DFT results

Cu4NiRu (P4/mmm) by r²SCAN → density 9.816 g/cm³, mean distance to the nearest neighbour 2.500 Å, lattice constant a 2.522 Å, lattice constant c 11.01 Å, mean distance from the Ru site to its 12 nearest neighbours 2.614 Å
Cu4Pt3Pd2 (C2/m) by r²SCAN → interband ε2 (3 eV) 11, interband ε2 (5 eV) 5.0
AlIr5Sc4 (P4/mmm) by r²SCAN → field gradient Vzz (Al) -0.90 ×10²¹ V/m², field gradient's asymmetry (Al) 0.00, quadrupole coupling size (Al) 3.19 MHz, highest NQR line (Al) 0.958 MHz
2L-AlTe by r²SCAN+rVV10 (remark: this method failed a lab check: work of separation) → work of separation 0.218 J/m²